Calculated properties

compound & symmetry & case & method & remark & result & expt. \\
\hline
Mn3Al2Si3 & P-1 & - & r²SCAN & - & isochoric heat capacity C$_V$ at T = 50 K 19.2 J/(mol K); isochoric heat capacity C$_V$ at T = 100 K 74.4 J/(mol K); isochoric heat capacity C$_V$ at T = 200 K 144.8 J/(mol K); isochoric heat capacity C$_V$ at T = 298 K 171.2 J/(mol K); isochoric heat capacity C$_V$ at T = 600 K 192.0 J/(mol K); isochoric heat capacity C$_V$ at T = 1000 K 196.8 J/(mol K) & - \\
MgZnZrO4 & Imma & - & r²SCAN & - & phonon contribution to the entropy (T = 50 K) 6.3 J/(mol K); phonon contribution to the entropy (T = 100 K) 27.3 J/(mol K); phonon contribution to the entropy (T = 200 K) 79.8 J/(mol K); phonon contribution to the entropy (T = 298 K) 128.1 J/(mol K); phonon contribution to the entropy (T = 600 K) 233.8 J/(mol K); phonon contribution to the entropy (T = 1000 K) 319.2 J/(mol K) & - \\
FeRh$_2$Si & No. 139 & - & r²SCAN & - & E above hull 51 meV atom⁻¹; cohesive energy (E$_{coh}$) 5.61 eV/atom; density of states at the Fermi level 0.27 per eV per atom; band value of the electronic specific heat coefficient 2.56 mJ/(mol K²); calculated density 9.32 g/cc & - \\
Y6GeSe4 & Cmcm & - & r2SCAN+rVV10 & - & E above hull 56 meV atom⁻¹; cohesive energy (E$_{coh}$) 5.43 eV/atom; density of states at the Fermi level 0.53 per eV per atom; band value of the electronic specific heat coefficient 13.8 mJ/(mol K²); calculated density 5.65 g/cc & - \\
Mo$_5$W & No. 12 & - & r²SCAN & - & E above hull 6 meV atom⁻¹; cohesive energy (E$_{coh}$) 6.02 eV/atom; density of states at the Fermi level 0.53 per eV per atom; band value of the electronic specific heat coefficient 7.56 mJ/(mol K²); calculated density 11.71 g/cc; formation energy with SOC 0.007 eV/atom & - \\
Cu$_7$Pt$_4$Co & No. 10 & - & PBEsol+DMFT & - & electronic specific-heat coefficient γ 48.14 mJ/(mol K²) & - \\
CaGeS$_3$O$_{12}$ & No. 161 & - & r²SCAN & - & isochoric heat capacity C$_V$ at T = 50 K 44 J/(mol K); isochoric heat capacity C$_V$ at T = 100 K 112 J/(mol K); isochoric heat capacity C$_V$ at T = 200 K 207 J/(mol K); isochoric heat capacity C$_V$ at T = 298 K 269 J/(mol K); isochoric heat capacity C$_V$ at T = 600 K 359 J/(mol K); isochoric heat capacity C$_V$ at T = 1000 K 396 J/(mol K) & - \\
Heusler Ir2MnAl & Fm-3m & - & r²SCAN & - & E above hull 18 meV atom⁻¹; cohesive energy (E$_{coh}$) 6.02 eV/atom; density of states at the Fermi level 0.44 per eV per atom; band value of the electronic specific heat coefficient 4.20 mJ/(mol K²); calculated density 14.11 g/cc; formation energy with SOC -0.729 eV/atom & - \\
Al$_6$Zn$_5$Ag & No. 65 & - & r²SCAN & - & E above hull 63 meV atom⁻¹; cohesive energy (E$_{coh}$) 2.60 eV/atom; density of states at the Fermi level 0.29 per eV per atom; band value of the electronic specific heat coefficient 8.2 mJ/(mol K²); calculated density 5.30 g/cc & - \\
TiV3Cr8 & P-4m2 & - & PBEsol+DMFT & - & electronic specific-heat coefficient γ 33.35 mJ/(mol K²) & - \\
Ni7Ir & P4/mmm & - & PBEsol+DMFT & - & electronic specific-heat coefficient γ 93.60 mJ/(mol K²) & - \\
CuTa$_3$ & No. 223 & - & PET-OMAD-S (machine-learned potential) & - & lowest zone-centre optic mode frequency (negative when imaginary) 73.44 1/cm; average linear CTE at 300 K 7.921 ppm/K; average Grüneisen parameter at 300 K 1.709; constant-pressure heat capacity (Cp) at 300 K 98.00 J/(mol K); entropy (298.15 K) 163.44 J/(mol K) & - \\
InCuNiHf & No. 164 & - & r²SCAN & - & E above hull 31 meV atom⁻¹; cohesive energy (E$_{coh}$) 4.65 eV/atom; density of states at the Fermi level 0.52 per eV per atom; band value of the electronic specific heat coefficient 4.88 mJ/(mol K²); calculated density 10.75 g/cc; formation energy with SOC -0.324 eV/atom & - \\
Co$_3$Dy$_2$Si$_5$ & No. 15 & - & r²SCAN & - & E above hull 0.0 meV atom⁻¹; density of states at the Fermi level 0.32 per eV per atom; band value of the electronic specific heat coefficient 7.5 mJ/(mol K²); calculated density 7.33 g/cc; non-4f contribution to the total magnetic moment 0.00 μB per formula unit & - \\
Bi$_2$SnSr & No. 123 & - & r2SCAN+rVV10 & - & E above hull 80 meV atom⁻¹; cohesive energy (E$_{coh}$) 3.09 eV/atom; density of states at the Fermi level 0.55 per eV per atom; band value of the electronic specific heat coefficient 5.20 mJ/(mol K²); calculated density 8.48 g/cc; formation energy with SOC -0.483 eV/atom & - \\
AuSbO$_3$ & No. 12 & - & r²SCAN & - & E above hull 40 meV atom⁻¹; cohesive energy (E$_{coh}$) 3.87 eV/atom; density of states at the Fermi level 0.03 per eV per atom; band value of the electronic specific heat coefficient 0.35 mJ/(mol K²); calculated density 7.87 g/cc; formation energy with SOC -0.958 eV/atom & - \\
Bi3InS6 & Cmc21 & - & r2SCAN+rVV10 & - & phonon contribution to the entropy (T = 50 K) 70 J/(mol K); phonon contribution to the entropy (T = 100 K) 158 J/(mol K); phonon contribution to the entropy (T = 200 K) 293 J/(mol K); phonon contribution to the entropy (T = 298 K) 384 J/(mol K); phonon contribution to the entropy (T = 600 K) 553 J/(mol K); phonon contribution to the entropy (T = 1000 K) 679 J/(mol K) & - \\
AlPt$_4$CoRu$_2$ & No. 123 & - & PBEsol+DMFT & not the ground state & electronic specific-heat coefficient γ 49.000 mJ/(mol K²) & - \\
Rh4Ir & I4/m & - & r²SCAN & - & E above hull 0.0 meV atom⁻¹; cohesive energy (E$_{coh}$) 5.80 eV/atom; density of states at the Fermi level 1.20 per eV per atom; band value of the electronic specific heat coefficient 14.10 mJ/(mol K²); calculated density 14.53 g/cc; formation energy with SOC -0.026 eV/atom & - \\
CsPo$_2$O$_6$ & No. 227 & - & r²SCAN & - & E above hull 31 meV atom⁻¹; cohesive energy (E$_{coh}$) 3.47 eV/atom; density of states at the Fermi level 0.05 per eV per atom; band value of the electronic specific heat coefficient 1.08 mJ/(mol K²); calculated density 6.58 g/cc; formation energy with SOC -0.849 eV/atom & - \\
LaYAl4 & F-43m & - & r2SCAN, quasi-harmonic to first order, at constant pressure, with the electrons' part, if any & - & C$_P$ (r²SCAN, T = 300 K) 143.4 J/(mol K) & - \\
GaAu$_3$BaS$_4$ & No. 19 & - & PET-MAD, harmonic, on a structure that the potential relaxed and DFT didn't & - & ω$_{upper}$/ω$_{lower}$ of the lowest phonon gap (MLIP, 1 if none) 1.14; ZPE (MLIP) 31.9 meV atom⁻¹; vibrational entropy at 298 K from a machine-learning potential 351.0 J/(mol K) & - \\
Pd$_7$MgTe$_2$ & No. 139 & - & r²SCAN & - & E above hull 44 meV atom⁻¹; cohesive energy (E$_{coh}$) 3.88 eV/atom; density of states at the Fermi level 0.46 per eV per atom; band value of the electronic specific heat coefficient 10.9 mJ/(mol K²); calculated density 9.52 g/cc; formation energy with SOC -0.375 eV/atom & - \\
Al$_4$Ga$_2$La$_3$ & No. 12 & - & r²SCAN & - & E above hull 12 meV atom⁻¹; cohesive energy (E$_{coh}$) 4.17 eV/atom; density of states at the Fermi level 0.50 per eV per atom; band value of the electronic specific heat coefficient 10.62 mJ/(mol K²); calculated density 4.89 g/cc & - \\
InCuTe$_2$ & No. 160 & - & GGA-PBEsol & - & entropy (298.15 K) 176.20 J/(mol K) & InCuTe2 (I-42d): standard entropy 180.8 J/(mol K) (298 K, integrated from measured Cp, low-temperature calorimetry) \\
MoSnSe$_4$ & No. 8 & P = 8 GPa & PBEsol+DMFT & - & electronic specific-heat coefficient γ 5.004 mJ/(mol K²) & - \\
MoWGe$_4$ & No. 123 & - & PBEsol+DMFT & - & electronic specific-heat coefficient γ 3.504 mJ/(mol K²) & - \\
PuLa$_3$S$_4$ & No. 12 & - & r²SCAN & - & E above hull 6 meV atom⁻¹; cohesive energy (E$_{coh}$) 5.72 eV/atom; density of states at the Fermi level 0.58 per eV per atom; band value of the electronic specific heat coefficient 10.96 mJ/(mol K²); calculated density 6.59 g/cc; formation energy with SOC -2.349 eV/atom & - \\
Bi$_2$CoTi$_4$ & No. 140 & (101)-oriented surface, 6.5-Å-thick slab & PBEsol+DMFT & - & electronic specific-heat coefficient γ 28.126 mJ/(mol K²) & - \\
Mg3Zr2In3 & Pmmm & - & r²SCAN & - & E above hull 9 meV atom⁻¹; cohesive energy (E$_{coh}$) 3.29 eV/atom; density of states at the Fermi level 0.37 per eV per atom; band value of the electronic specific heat coefficient 6.88 mJ/(mol K²); calculated density 5.82 g/cc & - \\
GaAuNiPt & No. 99 & - & PBEsol+DMFT & - & electronic specific-heat coefficient γ 3.992 mJ/(mol K²) & - \\
Hf4Sb2AsP & P-3m1 & - & r²SCAN & - & E above hull 2 meV atom⁻¹; cohesive energy (E$_{coh}$) 5.61 eV/atom; density of states at the Fermi level 0.23 per eV per atom; band value of the electronic specific heat coefficient 4.32 mJ/(mol K²); calculated density 10.47 g/cc; formation energy with SOC -1.012 eV/atom & - \\